Calculated properties

Compound & Symmetry & Theory & Remark & Result \\
\hline
V₅CdC₂ & Immm & PET-OMat-S (machine-learned potential) & - & volume of the unit cell (Z = 2) 195.0 Å³ \\
Ni₄SiGeO₈ & F4̄3m & DFT-PBEsol & - & volume of the unit cell 534.1 Å³; number of atoms in the cell 56 \\
NiCuIn & Imma & r²SCAN+rVV10 & - & volume of the unit cell (12 atoms) 194.2 Å³ \\
Ti₂TaNbCu₈ & C2/m & DFT-HSE06 & - & volume of the unit cell 322.5 Å³; number of atoms in the cell 24 \\
TaAuZn2 & Cmmm & SevenNet-0 (machine-learned potential) & - & volume of the unit cell 128.5 Å³; number of formula units Z 2 \\
Cd₃Ga₃Bi₃SeS₂ & Cm & DFT-r2SCAN & - & volume of the unit cell (Z = 2) 701.0 Å³ \\
Fe₂MnPtNi₄ & Pmm2 & PET-OMat-S (machine-learned potential) & not the ground state & volume of the unit cell 96.54 Å³; number of formula units Z 1 \\
antifluorite diberyllium boride & Fm3̄m & revPBE+D3 & - & volume of the unit cell 89.16 Å³; number of formula units Z 4 \\